Simulation summary

kesterite-type Cu2ZnGeTe4
functional: r2SCAN
conventional cell volume (Z = 2): 434.9 Å³

YbPd2Pt [P4/mmm]
functional: LAK
unit cell volume (4 atoms): 70.47 Å³

Ag3RuO4 [P4122]
functional: r2SCAN
unit cell volume: 427.2 Å³
number of atoms in the cell: 32

Hf3Zr2SSe9 [P3m1]
functional: rVV10
volume of the unit cell: 383.5 Å³
number of formula units Z: 1

Pd6SiGe2 [P-6]
functional: PET-OMat-S (machine-learned potential)
cell volume (9 atoms): 136.3 Å³

Li4ZnIrO6 [C2]
functional: HSE06
cell volume V (Z = 2): 218.2 Å³

rock-salt MgS [Fm-3m]
functional: PET-OMAD-S (machine-learned potential)
unit-cell volume: 138.8 Å³
number of formula units Z: 4

BeIn15As15Se [Cm]
functional: HSEsol
cell volume: 1736 Å³
number of formula units Z: 2
volume per atom: 27.12 Å³